Calculated properties

Sc(0001) on YF3(001) (β-YF3 structure) by r2SCAN+rVV10 (remark: this method failed a lab check: a work of adhesion's change between two substrates) => work of separation W_sep 1.21 J/m^2, work of adhesion Wad (at most 2γ_metal) 1.21 J/m^2, Young's contact angle 101 degrees
rhombohedral Ti5Al2C3(0001) on top of hexagonal TaSi2(0001) by r2SCAN+rVV10 => work of separation W_sep 4.70 J/m^2, shortest film–substrate distance 2.51 angstrom, ΔΦ (Ti5Al2C3 relative to TaSi2) 0.42 eV
rock-salt KF(100) on top of orthorhombic K2S3(110), coincidence cell 2 by r2SCAN+rVV10 => work of separation W_sep 0.199 J/m^2, shortest film–substrate distance 2.61 angstrom, potential step due to the interface dipole -0.263 eV
α-SeO2(100) on top of orthorhombic Si2N2O(010) by r2SCAN+rVV10 => work of separation W_sep 1.34 J/m^2, shortest film–substrate distance 1.66 angstrom, potential step due to the interface dipole 0.52 eV